Al3La2Zn5 (Ibam) was studied in r2SCAN, where its energy above hull equals 17 meV/atom, its cohesive energy equals 3.06 eV/atom, its states at Fermi level equals 0.32 per eV per atom, its unenhanced Sommerfeld coefficient equals 7.5 mJ/(mol K²) and its density equals 5.75 g/cm³.

Within r2SCAN, GaHfTa (Fmmm) is found to have an energy above hull of 28 meV/atom, a cohesive energy of 6.14 eV/atom, a states at Fermi level of 0.30 per eV per atom, an unenhanced Sommerfeld coefficient of 2.13 mJ/(mol K²), a density of 13.24 g/cm³ and a formation energy with spin-orbit coupling of -0.426 eV/atom.

GaLaPt2 (Pnma) was studied in r2SCAN, where its energy above hull equals 0.0 meV/atom, its cohesive energy equals 5.65 eV/atom, its states at Fermi level equals 0.54 per eV per atom, its unenhanced Sommerfeld coefficient equals 5.08 mJ/(mol K²), its density equals 11.95 g/cm³ and its formation energy with spin-orbit coupling equals -1.084 eV/atom.

Within r²SCAN+U, Ag7V16O40 (Cm) is found to have an energy above hull of 1 meV/atom, a states at Fermi level of 0.06 per eV per atom, an unenhanced Sommerfeld coefficient of 8.2 mJ/(mol K²) and a density of 4.79 g/cm³.

Within r²SCAN+rVV10, Ca2RhIn (Cm) is found to have an energy above hull of 154 meV/atom, a cohesive energy of 3.59 eV/atom, a states at Fermi level of 0.59 per eV per atom, an unenhanced Sommerfeld coefficient of 5.60 mJ/(mol K²) and a density of 4.70 g/cm³.

Within r2SCAN, Cd3F12K5 (P-62m) is found to have an energy above hull of 12 meV/atom, a cohesive energy of 3.52 eV/atom, a states at Fermi level of 0.53 per eV per atom, an unenhanced Sommerfeld coefficient of 25.2 mJ/(mol K²) and a density of 3.71 g/cm³.

PbSe4Yb2 (Pnma) was studied in r²SCAN+rVV10, where its energy above hull equals 70 meV/atom, its cohesive energy equals 4.13 eV/atom, its states at Fermi level equals 0.70 per eV per atom, its unenhanced Sommerfeld coefficient equals 11.48 mJ/(mol K²), its density equals 7.71 g/cm³ and its formation energy with spin-orbit coupling equals -1.494 eV/atom. As measured, it has a density of 7.776 g/cm³ (orthorhombic, calculated from X-ray cell).

Ag10SrZn2 (Fmmm) was studied in r2SCAN, where its energy above hull equals 11 meV/atom, its cohesive energy equals 2.67 eV/atom, its states at Fermi level equals 0.28 per eV per atom, its unenhanced Sommerfeld coefficient equals 8.7 mJ/(mol K²) and its density equals 8.90 g/cm³.

Within r2SCAN, Ba2GaGe4Zn3 (P-4m2) is found to have an energy above hull of 20 meV/atom, a cohesive energy of 3.12 eV/atom, a states at Fermi level of 0.18 per eV per atom, an unenhanced Sommerfeld coefficient of 4.2 mJ/(mol K²) and a density of 6.31 g/cm³.

Within r2SCAN, Sr2AgAu7 (P-4m2) is found to have an energy above hull of 51 meV/atom, a cohesive energy of 3.52 eV/atom, a states at Fermi level of 0.39 per eV per atom, an unenhanced Sommerfeld coefficient of 9.2 mJ/(mol K²), a density of 12.22 g/cm³ and a formation energy with spin-orbit coupling of -0.477 eV/atom.

Within r2SCAN, Al2PdSr (Cmcm) is found to have an energy above hull of 0.0 meV/atom, a cohesive energy of 3.93 eV/atom, a states at Fermi level of 0.42 per eV per atom, an unenhanced Sommerfeld coefficient of 3.92 mJ/(mol K²) and a density of 4.57 g/cm³.

Within r2SCAN, CuNi2Si4 (R-3m) is found to have an energy above hull of 31 meV/atom, a cohesive energy of 4.83 eV/atom, a states at Fermi level of 0.23 per eV per atom, an unenhanced Sommerfeld coefficient of 3.85 mJ/(mol K²) and a density of 5.28 g/cm³.

Within r2SCAN, Ir2Lu5 (C2/c) is found to have an energy above hull of 0.0 meV/atom, a cohesive energy of 5.88 eV/atom, a states at Fermi level of 0.74 per eV per atom, an unenhanced Sommerfeld coefficient of 12.25 mJ/(mol K²), a density of 12.38 g/cm³ and a formation energy with spin-orbit coupling of -0.749 eV/atom.

Au2Ba3Zn3 (Cmcm) was studied in r2SCAN, where its energy above hull equals 36 meV/atom, its cohesive energy equals 2.65 eV/atom, its states at Fermi level equals 0.74 per eV per atom, its unenhanced Sommerfeld coefficient equals 14.00 mJ/(mol K²), its density equals 6.95 g/cm³ and its formation energy with spin-orbit coupling equals -0.488 eV/atom.

BiGa5Mg6 (Cmmm) was studied in r2SCAN, where its energy above hull equals 102 meV/atom, its cohesive energy equals 2.33 eV/atom, its states at Fermi level equals 0.36 per eV per atom, its unenhanced Sommerfeld coefficient equals 10.2 mJ/(mol K²), its density equals 4.88 g/cm³ and its formation energy with spin-orbit coupling equals -0.093 eV/atom.

Within r2SCAN, Nb4C3 (R3m) is found to have an energy above hull of 86 meV/atom, a cohesive energy of 7.53 eV/atom, a states at Fermi level of 0.36 per eV per atom, an unenhanced Sommerfeld coefficient of 6.02 mJ/(mol K²) and a density of 7.73 g/cm³.

Within r2SCAN, Ga2In3Mg2 (P-1) is found to have an energy above hull of 69 meV/atom, a cohesive energy of 2.38 eV/atom, a states at Fermi level of 0.31 per eV per atom, an unenhanced Sommerfeld coefficient of 5.18 mJ/(mol K²) and a density of 5.61 g/cm³.

Within r2SCAN, LaNi2RhGa4 (R-3m) is found to have an energy above hull of 75 meV/atom, a cohesive energy of 4.33 eV/atom, a states at Fermi level of 0.41 per eV per atom, an unenhanced Sommerfeld coefficient of 7.68 mJ/(mol K²) and a density of 7.97 g/cm³.

Within r2SCAN, La2Pd3RhSn4 (P-4m2) is found to have an energy above hull of 17 meV/atom, a cohesive energy of 4.70 eV/atom, a states at Fermi level of 0.60 per eV per atom, an unenhanced Sommerfeld coefficient of 14.0 mJ/(mol K²), a density of 8.66 g/cm³ and a formation energy with spin-orbit coupling of -0.834 eV/atom.

Within r2SCAN, Ca5Sn2 (Cccm) is found to have an energy above hull of 50 meV/atom, a cohesive energy of 3.03 eV/atom, a states at Fermi level of 0.17 per eV per atom, an unenhanced Sommerfeld coefficient of 2.87 mJ/(mol K²), a density of 3.19 g/cm³ and a formation energy with spin-orbit coupling of -0.607 eV/atom.

Within r2SCAN, AlBaGaZn2 (I4mm) is found to have an energy above hull of 53 meV/atom, a cohesive energy of 2.59 eV/atom, a states at Fermi level of 0.43 per eV per atom, an unenhanced Sommerfeld coefficient of 5.05 mJ/(mol K²) and a density of 5.43 g/cm³.

Al4IrRh3 (Pmmm) was studied in r2SCAN, where its energy above hull equals 1 meV/atom, its cohesive energy equals 5.86 eV/atom, its states at Fermi level equals 0.24 per eV per atom, its unenhanced Sommerfeld coefficient equals 4.56 mJ/(mol K²), its density equals 9.53 g/cm³ and its formation energy with spin-orbit coupling equals -1.126 eV/atom.

Ca3HfN8Nb3 (R-3m) was studied in r2SCAN, where its energy above hull equals 60 meV/atom, its cohesive energy equals 6.06 eV/atom, its states at Fermi level equals 0.16 per eV per atom, its unenhanced Sommerfeld coefficient equals 5.9 mJ/(mol K²), its density equals 5.92 g/cm³ and its formation energy with spin-orbit coupling equals -1.382 eV/atom.

IrSrZn2 (R3m) was studied in r2SCAN, where its energy above hull equals 30 meV/atom, its cohesive energy equals 3.31 eV/atom, its states at Fermi level equals 0.46 per eV per atom, its unenhanced Sommerfeld coefficient equals 4.32 mJ/(mol K²), its density equals 7.72 g/cm³ and its formation energy with spin-orbit coupling equals -0.332 eV/atom.

Within r2SCAN, Ni2PtZn (P4/mmm) is found to have an energy above hull of 58 meV/atom, a cohesive energy of 4.37 eV/atom, a states at Fermi level of 0.63 per eV per atom, an unenhanced Sommerfeld coefficient of 5.92 mJ/(mol K²), a density of 12.64 g/cm³ and a formation energy with spin-orbit coupling of -0.250 eV/atom.

Ge3LaNi5 (Cmcm) was studied in r2SCAN, where its energy above hull equals 0.0 meV/atom, its cohesive energy equals 4.83 eV/atom, its states at Fermi level equals 0.54 per eV per atom, its unenhanced Sommerfeld coefficient equals 11.34 mJ/(mol K²) and its density equals 8.08 g/cm³.

IrMgMnO6 (P-31c) was studied in r²SCAN+U, where its energy above hull equals 152 meV/atom, its states at Fermi level equals 0.14 per eV per atom, its unenhanced Sommerfeld coefficient equals 2.97 mJ/(mol K²), its density equals 6.91 g/cm³ and its formation energy with spin-orbit coupling equals -1.555 eV/atom.

Within r2SCAN, Cr3FeZr2 (Amm2) is found to have an energy above hull of 129 meV/atom, a cohesive energy of 4.34 eV/atom, a states at Fermi level of 0.88 per eV per atom, an unenhanced Sommerfeld coefficient of 12.42 mJ/(mol K²) and a density of 6.76 g/cm³.

Within r²SCAN+rVV10, BaBi2CaHg (Cmc21) is found to have an energy above hull of 0.0 meV/atom, a cohesive energy of 2.93 eV/atom, a states at Fermi level of 0.003 per eV per atom, an unenhanced Sommerfeld coefficient of 0.030 mJ/(mol K²), a density of 7.74 g/cm³ and a formation energy with spin-orbit coupling of -0.880 eV/atom.

CuGe2Ti2 (C2/m) was studied in r2SCAN, where its energy above hull equals 70 meV/atom, its cohesive energy equals 4.69 eV/atom, its states at Fermi level equals 0.54 per eV per atom, its unenhanced Sommerfeld coefficient equals 6.40 mJ/(mol K²) and its density equals 6.69 g/cm³.

Mn2AuN (P63/mmc) was studied in r2SCAN, where its energy above hull equals 18 meV/atom, its cohesive energy equals 4.13 eV/atom, its states at Fermi level equals 0.37 per eV per atom, its unenhanced Sommerfeld coefficient equals 3.48 mJ/(mol K²), its density equals 10.31 g/cm³ and its formation energy with spin-orbit coupling equals -0.470 eV/atom.

Within r2SCAN, In2Mg3Pd2 (R-3m) is found to have an energy above hull of 0.0 meV/atom, a cohesive energy of 3.09 eV/atom, a states at Fermi level of 0.26 per eV per atom, an unenhanced Sommerfeld coefficient of 4.27 mJ/(mol K²) and a density of 6.38 g/cm³.